Calculated properties

1. BaMnSrTe3 [Pnma, orthorhombic]: r²SCAN+rVV10 Te 5p PDOS per atom integrated over occupied states 5.3, Te 5p-band center vs. VBM (occupied states) -1.83 eV
2. SrTeO4 [I41/a]: HSE06 hybrid DFT calculated bandgap energy 4.34 eV
3. AgF6Rh [P-1, triclinic]: r2SCAN meta-GGA C44 15.0 GPa, C55 29.7 GPa, C66 15.1 GPa, C14 -8.5 GPa, C15 8.8 GPa, C16 -0.3 GPa
4. Cs3LiCr2Br9 [P-3m1]: r²SCAN+U+rVV10 electron effective mass in the ab plane 0.48 m₀, c-axis electron effective mass 0.66 m₀